First-principles data

We ran r²SCAN+rVV10 on Li2HfI6 (R-3) and found that its calculated E_gap is 2.42 eV.